NaSrP (space group F-43m) | PET-OMAD-S (machine-learned potential) | shear modulus (Hill average): 13.10 GPa | Young's modulus (Hill average): 34.11 GPa | elastic constant C11: 54.02 GPa | elastic constant C12: 16.12 GPa | elastic constant C44: 10.19 GPa | Poisson's ratio (Hill average): 0.302
Mg5Zr3 (space group I4/mmm) | MACE-MPA-0 (machine-learned potential) | shear modulus (Hill average): 33.66 GPa | Young's modulus (Hill average): 86.20 GPa | elastic constant C11: 83.38 GPa | elastic constant C12: 61.58 GPa | elastic constant C13: 51.75 GPa | elastic constant C33: 91.72 GPa
Ba2Sr4TiO8 (space group I4/mmm) | rigid-ion Morse (force field) | shear modulus (Hill average): 37.94 GPa | Young's modulus (Hill average): 95.78 GPa | highest zone-centre vibration of the computed cell: 593.4 cm⁻¹ | Poisson's ratio (Hill average): 0.262 | longitudinal speed of sound in a polycrystal: 4.944 km/s | transverse speed of sound in a polycrystal: 2.807 km/s
3R-copper scandium oxide | DFT (r2SCAN) | shear modulus (Hill average): 49.38 GPa | Young's modulus (Hill average): 133.5 GPa | elastic constant C11: 224.4 GPa | elastic constant C12: 72.44 GPa | elastic constant C13: 105.8 GPa
YBiIn2O6 (space group P-3m1), 1/1 superlattice | MACE-MPA-0 (machine-learned potential) | shear modulus (Hill average): 51.61 GPa | Young's modulus (Hill average): 137.6 GPa | highest zone-centre vibration of the computed cell: 603.9 cm⁻¹ | Poisson's ratio (Hill average): 0.333 | longitudinal speed of sound in a polycrystal: 5.491 km/s | transverse speed of sound in a polycrystal: 2.747 km/s
potassium tetrahydridozincate (K2ZnH4) (space group I4/mmm) | SevenNet-0 (machine-learned potential) | shear modulus (Hill average): 15.11 GPa | Young's modulus (Hill average): 38.04 GPa | elastic constant C11: 49.09 GPa | elastic constant C12: 13.63 GPa | elastic constant C13: 20.96 GPa | elastic constant C33: 30.50 GPa
Ga2BAs2Sb (space group P3m1) | PET-OMAD-S (machine-learned potential) | shear modulus (Hill average): 34.64 GPa | Young's modulus (Hill average): 89.67 GPa | elastic constant C11: 120.8 GPa | elastic constant C12: 48.77 GPa | elastic constant C13: 38.27 GPa | elastic constant C33: 164.9 GPa
GaAl5N6 (space group P31m) | PET-OMAD-S (machine-learned potential) | shear modulus (Hill average): 112.7 GPa | Young's modulus (Hill average): 282.7 GPa | elastic constant C11: 357.8 GPa | elastic constant C12: 131.1 GPa | elastic constant C13: 96.10 GPa | elastic constant C33: 367.3 GPa
CdCu2Zn2Se5 (space group R3m) | SevenNet-l3i5 (machine-learned potential) | shear modulus (Hill average): 12.63 GPa | Young's modulus (Hill average): 35.22 GPa | elastic constant C11: 77.35 GPa | elastic constant C12: 46.20 GPa | elastic constant C13: 40.64 GPa | elastic constant C33: 87.82 GPa
V2Sn (space group I4/mmm) | PET-OMAD-S (machine-learned potential) | shear modulus (Hill average): 68.15 GPa | Young's modulus (Hill average): 177.7 GPa | elastic constant C11: 218.6 GPa | elastic constant C12: 138.1 GPa | elastic constant C13: 97.41 GPa | elastic constant C33: 252.3 GPa
dicobalt silicide (Co2Si) (space group Fm-3m) | MACE-MPA-0 (machine-learned potential) | shear modulus (Hill average): 58.55 GPa | Young's modulus (Hill average): 159.5 GPa | elastic constant C11: 283.7 GPa | elastic constant C12: 148.2 GPa | elastic constant C44: 53.10 GPa | Poisson's ratio (Hill average): 0.362; vs measured: Co2Si (Pnma): Young's modulus = 150 GPa
La2AgAuO4 (space group P2), 2 + 2 superlattice | SevenNet-0+D3(BJ) (machine-learned potential) | shear modulus (Hill average): 30.23 GPa | Young's modulus (Hill average): 82.21 GPa | Poisson's ratio (Hill average): 0.359 | longitudinal speed of sound in a polycrystal: 4.306 km/s | transverse speed of sound in a polycrystal: 2.017 km/s | elastic Debye temperature: 257.6 K
scheelite-type barium tungsten oxide, initially C2/c | PET-OMAD-S (machine-learned potential) (remark: doubtful: a label or description may not fit the structure that was computed) | shear modulus (Hill average): 24.54 GPa | Young's modulus (Hill average): 64.86 GPa | elastic constant C11: 94.18 GPa | elastic constant C12: 56.53 GPa | elastic constant C13: 41.80 GPa | elastic constant C33: 81.22 GPa
Fe3CoNi8 (space group Cmmm) | MEAM (force field) | shear modulus (Hill average): 92.72 GPa | Young's modulus (Hill average): 239.2 GPa | Poisson's ratio (Hill average): 0.290 | longitudinal speed of sound in a polycrystal: 6.046 km/s | transverse speed of sound in a polycrystal: 3.289 km/s | elastic Debye temperature: 487.7 K
SrPbF4 (space group R-3m) | PET-MAD-S 1.6 (machine-learned potential) | shear modulus (Hill average): 29.91 GPa | Young's modulus (Hill average): 79.12 GPa | elastic constant C11: 115.1 GPa | elastic constant C12: 54.07 GPa | elastic constant C13: 54.74 GPa | elastic constant C33: 111.4 GPa
Na2LiGaI4 (space group I4/mmm) | PET-OMat-S (machine-learned potential) | shear modulus (Hill average): 8.89 GPa | Young's modulus (Hill average): 22.53 GPa | elastic constant C11: 31.99 GPa | elastic constant C12: 6.08 GPa | elastic constant C13: 8.38 GPa | elastic constant C33: 35.58 GPa
antifluorite magnesium methanide | DFT (LDA) | shear modulus (Hill average): 89.87 GPa | Young's modulus (Hill average): 208.7 GPa | elastic constant C11: 301.6 GPa | elastic constant C12: 3.31 GPa | elastic constant C44: 63.22 GPa | Poisson's ratio (Hill average): 0.161
TiPtSi (space group P-62m) | DFT (PBEsol) | shear modulus (Hill average): 100.7 GPa | Young's modulus (Hill average): 259.5 GPa | elastic constant C11: 348.4 GPa | elastic constant C12: 145.7 GPa | elastic constant C13: 143.2 GPa | elastic constant C33: 289.4 GPa
MgIr2In (space group Fm-3m) | PET-OMAD-S (machine-learned potential) | shear modulus (Hill average): 81.52 GPa | Young's modulus (Hill average): 211.6 GPa | elastic constant C11: 245.6 GPa | elastic constant C12: 139.1 GPa | elastic constant C44: 108.5 GPa | Poisson's ratio (Hill average): 0.298
Pb3CdSSe3 (space group Cm) | DFT (r2SCAN) | shear modulus (Hill average): 23.28 GPa | Young's modulus (Hill average): 60.79 GPa | Poisson's ratio (Hill average): 0.305 | longitudinal speed of sound in a polycrystal: 3.290 km/s | transverse speed of sound in a polycrystal: 1.741 km/s
Cd3HgS3Se (space group Pm) | Stillinger-Weber (force field) | shear modulus (Hill average): 34.43 GPa | Young's modulus (Hill average): 86.63 GPa | Poisson's ratio (Hill average): 0.258 | longitudinal speed of sound in a polycrystal: 4.276 km/s | transverse speed of sound in a polycrystal: 2.441 km/s | elastic Debye temperature: 274.0 K
SnPbSi8Ge8C2 (space group P1) | PET-OMat-S (machine-learned potential) | shear modulus (Hill average): 44.78 GPa | Young's modulus (Hill average): 111.7 GPa | highest zone-centre vibration of the computed cell: 676.9 cm⁻¹ | energy of mixing from SnSi4Ge4C and PbSi4Ge4C in the Cm structure: 0.925 meV/atom | Poisson's ratio (Hill average): 0.247 | longitudinal speed of sound in a polycrystal: 5.347 km/s
CsHgAlP2 (space group C2/m) | PET-MAD-S 1.6 (machine-learned potential) | shear modulus (Hill average): 7.50 GPa | Young's modulus (Hill average): 20.54 GPa | Poisson's ratio (Hill average): 0.370 | longitudinal speed of sound in a polycrystal: 2.725 km/s | transverse speed of sound in a polycrystal: 1.238 km/s | elastic Debye temperature: 135.8 K
Ta2Ti3Ru7 (space group P3m1) | PET-OMat-S (machine-learned potential) | shear modulus (Hill average): 43.77 GPa | Young's modulus (Hill average): 123.2 GPa | highest zone-centre vibration of the computed cell: 327.5 cm⁻¹ | Poisson's ratio (Hill average): 0.407 | longitudinal speed of sound in a polycrystal: 5.080 km/s | transverse speed of sound in a polycrystal: 2.014 km/s